DFT results

At the DFT-HSE06 level, AlZn2Au8 [C2/m, No. 12] (biaxial ε_∥ = -1%, (100) plane) shows a density of states within about 0.4 eV of the Fermi energy of 0.237 states/eV per atom.